Formula	Space group	Case	Theory	Remark	Result
MoSnN2	P63/mmc, hexagonal	-	r2SCAN+rVV10	-	ΔE_f -0.32 eV atom⁻¹
Pt4Pd	C2/m, monoclinic	-	MS-PBEl	-	computed bandgap energy 0.00 eV
HfZrO4	Pc	F on O's site next to a vacancy of Zr, an ordered alloy	HSE06 hybrid DFT	the host may rearrange around F_O–v_Zr(0); F_O–v_Zr can rearrange into a lower defect	(0/1-) acceptor level above the valence band 1.69 eV; (0/1-) acceptor level below the conduction band 3.89 eV
Cu2InGaSe4	I-4	(102) surface, ending in Se over Cu2InGaSe2, from the bulk band edges	r2SCAN meta-GGA	-	surface IP 5.07 eV
FeGeOSe	Pca21, orthorhombic	-	r2SCAN meta-GGA	-	computed minimum vertical gap between the valence and conduction bands 0.85 eV
Zn2PdSr2	Amm2, orthorhombic	-	r2SCAN meta-GGA	-	interband part of Im ε(ω) at a photon energy of 0.5 eV 66; interband part of Im ε(ω) at a photon energy of 0.75 eV 42; interband part of Im ε(ω) at a photon energy of 1 eV 25; interband part of Im ε(ω) at a photon energy of 1.25 eV 17; interband part of Im ε(ω) at a photon energy of 1.5 eV 14; interband part of Im ε(ω) at a photon energy of 2 eV 8.7
VTi3S6	R-3, rhombohedral	-	r2SCAN meta-GGA	-	mean Bader atomic volume of titanium 9.1 Å3; mean Bader atomic volume of vanadium 10.2 Å3; mean Bader atomic volume of sulfur 23.4 Å3
GaAs0.625P0.375	P63mc, hexagonal	random alloy	HSE06 hybrid DFT	-	computed E_g (with SOC) 1.60 eV
SnPtGe	F-43m	neutral Ge vacancy, 24-atom cell, from the pure elements	rSCAN	doubtful: it includes the strain energy of another functional's geometry	energy of formation 0.13 eV
Sr2PdPt4Sn3	P-4m2	-	r2SCAN meta-GGA	-	450 nm reflectance 47 %; 550 nm reflectance 52 %; 633 nm reflectance 59 %; 650 nm reflectance 57 %
CuPd5Y6	Cmmm, orthorhombic	-	r2SCAN meta-GGA	-	second-order elastic constant C11 135 GPa; second-order elastic constant C12 73.1 GPa; second-order elastic constant C13 68.7 GPa; second-order elastic constant C22 135 GPa; second-order elastic constant C23 68.5 GPa; second-order elastic constant C33 141 GPa
Mg2LaN2	P-3m1, trigonal	-	r2SCAN meta-GGA	-	C_abs/V of a small sphere in water (400–700 nm) 13 μm²/μm³; C_abs/V of a small sphere in water (700–1350 nm) 21 μm²/μm³
Al16Ag16GeSe23S8	P2, monoclinic	-	r2SCANh	-	ΔE_f -0.78 eV atom⁻¹
AlFe2Ti5C5	P4/mmm, tetragonal	-	r2SCAN meta-GGA	-	shear modulus μ 145 GPa; Young modulus 354 GPa
CuRh5Y2B2	P4/mbm, tetragonal	-	r2SCAN meta-GGA	-	real part of the dielectric function at 633 nm -1.9; imaginary relative permittivity (2nk) at 633 nm 22
Ta3Hf2Nb3C8	P2/m, monoclinic	-	HSE06 hybrid DFT	doubtful: it includes the strain energy of another functional's geometry	ΔE_f -0.82 eV atom⁻¹